Simulation summary

At the PBEsol level, LiBC (space group P-6m2, hexagonal) shows a volume of the unit cell (3 atoms) of 22.74 Å³.
According to r2SCAN, Al3Y2La3O12 (space group Ia-3d, cubic) has a volume of the unit cell of 2189 Å³ and a number of atoms in the cell of 160.